Compound; Space group; Theory; Result
filled skutterudite LaFe4As12; Im-3; r2SCAN meta-GGA; "centroid of the occupied As 4s PDOS (EF = 0) -10.76 eV; As 4p orbital occupancy per atom 3.3; centroid of the occupied As 4p PDOS (EF = 0) -3.32 eV"
AgSb2Se4; C2/m; r2SCAN+rVV10; centroid of the occupied Se 4p PDOS (EF = 0) -2.89 eV
Y4SnSb3; Pm-3m; r2SCAN+rVV10; "centroid of the occupied Sb 5s PDOS (EF = 0) -8.81 eV; Sb 5p orbital occupancy per atom 3.9; centroid of the occupied Sb 5p PDOS (EF = 0) -1.94 eV"
La3SbSe2; Immm; r2SCAN+rVV10; "centroid of the occupied Sb 5p PDOS (EF = 0) -2.57 eV; Se 4p orbital occupancy per atom 4.5; centroid of the occupied Se 4p PDOS (EF = 0) -4.33 eV"
SrIn12Bi6; R-3; r2SCAN+rVV10; centroid of the occupied Bi 6p PDOS (EF = 0) -2.48 eV
cesium plutonium selenide Cs2Pu3Se6; C2/m; r2SCAN+rVV10; centroid of the occupied Se 4p PDOS (EF = 0) -2.37 eV
HfZr3As2P2; P3m1; r2SCAN meta-GGA; "centroid of the occupied As 4p PDOS (EF = 0) -3.36 eV; P 3p orbital occupancy per atom 3.7; centroid of the occupied P 3p PDOS (EF = 0) -4.30 eV"
USiSe; I4/mmm; r2SCAN meta-GGA; centroid of the occupied Se 4p PDOS (EF = 0) -3.41 eV